Computed values

Formula; Symmetry; Method; Remark; Net magnetic moment [μB/formula unit]
AlSi6; Amm2; r2SCAN meta-GGA; -; 0.00
CuPt-ordered GaAlAs2; -; optB86b-vdW; -; 0.00
IrNi6Cu; Fmmm; DFT (PBEsol); another spin order may be lower; 3.08
MoReS2Se2; P3m1; HSE06 hybrid DFT; doubtful; 0.06
HgAl2SiAs4; Pmn21; HSE06 hybrid DFT; -; 0.00
NaFe2F6; C2; r²SCAN+U; -; 1.00
LaMn6As4; P-6m2; r2SCAN meta-GGA; -; 0.75
ArCsZnCl3; Cc; r2SCAN meta-GGA; -; 0.00
FeMoCl6; P-31c; r²SCAN+U+rVV10; -; 0.00
Heusler MnPd2In; -; rVV10+SOC; -; 4.10
ZrTi2O; Cmmm; r²SCAN+rVV10; -; 0.00
Ni2Bi2Sb; P63/mmc; r2SCAN meta-GGA; -; 0.00
cubic NaZnF3; -; DFT (PBE); -; 0.00
CoPt2; Immm; r²SCAN+SOC; -; 2.68
Cu5Si2S7; Cc; r2SCAN meta-GGA; -; 0.00
palmierite-type K2Pb(SO4)2; -; DFT (PBE); -; 0.00
Ge2V3O8; P21/c; r2SCAN meta-GGA; another spin order may be lower; 6.99
MgY2Ni9; R3m; r2SCAN meta-GGA; -; 2.77
Ti2RhCu; I4/mmm; r2SCAN meta-GGA; -; 0.34
Y2Zr2N3; R-3m; r2SCAN meta-GGA; the magnetic order is undecided; 0.99
Cd2AuAlS4; I-42m; r2SCAN meta-GGA; -; 0.00
CoAgCu2; C2/m; DFT-LDA; another spin order may be lower; 1.52
Ca2SnBr6; P-3m1; r²SCAN+rVV10; -; 0.00
Pt8Al; Cmmm; r2SCAN meta-GGA; -; 0.00
Rh2Ni2Cu3; C2/m; r2SCAN meta-GGA; another spin order may be lower; 2.78
Ba2FePbO6; Fm-3m; HSE12s; not the ground state; 4.0
Cu2GeSeS2; Cc; r2SCAN meta-GGA; -; 0.00
Hg3S2; C2; HSE06+D3; -; 0.00
SrCaFeNbO6; C2/c; r²SCANh; -; 0.00
Na2Cu4OSe2; I4/mmm; r²SCAN+rVV10; -; 0.00
Co21Ge2B6; Fm-3m; r2SCAN meta-GGA; -; 24.79
CoNiB; Fmmm; r2SCAN meta-GGA; other calculations of this phase find no net moment; 1.45